DFT results

Ga₃IrRhNiTi₃ (#174) by r²SCAN → magnitude of CQ(Ga) 23.3 MHz, highest pure quadrupole resonance frequency of gallium 11.9 MHz
GeSb₂Se₄, 2D sheet by r2SCAN+rVV10 (remark: doubtful) → ionization potential (IP) 5.75 eV
AlZn₈Ca₃ (#160) by r²SCAN → average Bader charge of Ca 1.29 e, average Bader charge of Zn -0.49 e, average Bader charge of Al 0.04 e
BiAuLa (#166) by r2SCAN+rVV10 → g(EF) 0.26 per eV per atom
In2GaCrBr6 (R-3) by r2SCAN+U+rVV10 → hole effective mass in the ab plane 0.44 m_0, c-axis hole mass mh,c 0.50 m_0
a-B₀.₇Mg₀.₃O₁.₃₅ on top of gallium nitride by r2SCAN with hybrid band edges (remark: a learned potential made the glass; this method failed a lab check: barrier for electrons) → ΔEc (B₀.₇Mg₀.₃O₁.₃₅ relative to GaN) 3.995 eV
Co₄YB (#191), neutral Co vacancy, Wyckoff 2c, x = 1/3, y = 2/3, z = 0, Co-rich growth by r²SCAN → formation energy E_f 1.24 eV
NbRb₅S₄Cl₂ (#38) by r2SCAN+rVV10 → formation enthalpy -1.68 eV per atom
Co₃Rb₈O₈ (#12) by HSE → maximum absolute site-projected moment within Co spheres 2.72 μB, maximum absolute site-projected moment within O spheres 0.34 μB
Al₂La₃Ge₂ (#71) by r²SCAN → ρ × λ (worst axis) 204 ×10⁻¹⁶ Ω m²
IrCa₂TlO₆ (#12) by HSE (remark: without scattering by spins) → κL along a at 300 K (HSE06, BTE) 1.77 W m⁻¹ K⁻¹, HSE06-BTE κl ∥ b at 300 K 9.35 W m⁻¹ K⁻¹, lattice part of the thermal conductivity parallel to c at 300 K (Boltzmann transport theory, HSE06 hybrid DFT) 2.63 W m⁻¹ K⁻¹, isotopically pure mean κL at 300 K (HSE06, BTE) 4.60 W m⁻¹ K⁻¹, highest principal lattice thermal conductivity at 300 K from the Peierls–Boltzmann equation with the HSE06 hybrid functional 9.35 W m⁻¹ K⁻¹
Y₃N₂S (#164) by r²SCAN → ε2 at 3 eV excluding the intraband (Drude) term 0.63, ε2 at 5 eV excluding the intraband (Drude) term 5.2